Simulation summary

According to r²SCAN, Sc8RhIn3 (space group P63mc) has a ħω_p (intraband, unscreened) of 1.00 eV, a minimum principal-axis bare plasma energy ħω_p,min of 0.84 eV, a ħω of the lowest plasmon of 12.89 eV, a −ε1/ε2 at 633 nm of 0.03, a solar absorptance of an opaque sample of 46 % and a VLT (10 nm film) of 29 %.
According to PET-OMat-S (machine-learned potential), InAu2Sb (space group R-3m) (remark: doubtful: it relaxed to a cell whose proportions differ from the given one's by over 8%) has a V/N of 23.8 Å3/atom.
According to r2SCAN + SOC, Ca2In2S5 (space group P-3m1, No. 164) (remark: The undoped crystal's own electrons and holes change the coefficient by 10 μV/K or more up to 10¹⁸ per cm³ at 900 K, and the second set's often at heavier doping and lower temperature too. Those values hang on the gap, and on giving electrons and holes the same relaxation time. r2SCAN usually makes a gap too narrow. HSE06 gives these bands a gap of 1.64 eV) has an intrinsic Seebeck coefficient along the a axis at 600 K of -620 μV K⁻¹, an intrinsic Seebeck coefficient along the a axis at 900 K of -420 μV K⁻¹, an undoped thermopower at 600 K with ∇T along c of -981 μV K⁻¹ and an undoped thermopower at 900 K with ∇T along c of -650 μV K⁻¹.
At the ωB97X level, Ag2SiS3 (space group P2_1/c, No. 14) (uniaxial strain ∥ [010]: +3%) shows a computed direct gap Eg,dir of 7.430 eV.
According to GGA-PBEsol, LaPb2TaO6 (space group I4/m, No. 87) has a softest optical mode frequency at q = 0 (negative if unstable) of -134.3 cm-1.
At the r2SCAN+rVV10 level, Ca2IrGa (space group R3m, No. 160) shows a resistivity × MFP, worst axis of 18.0 ×10⁻¹⁶ Ω m².
According to r²SCAN, Rb3NaIrO6 (space group R-3c) has a Rb 4p PDOS per atom integrated over occupied states of 5.9, a barycentre of the filled part of the Rb 4p band referenced to the valence band edge Ev of -9.86 eV, an Ir 5d PDOS per atom integrated over occupied states of 5.7, a barycentre of the filled part of the Ir 5d band referenced to the valence band edge Ev of -6.30 eV, an O 2p PDOS per atom integrated over occupied states of 4.9 and a barycentre of the filled part of the O 2p band referenced to the valence band edge Ev of -2.44 eV.
At the r²SCAN level, Y2Mg15Zn2 (space group R-3m) shows a V/N of 22.9 Å3/atom.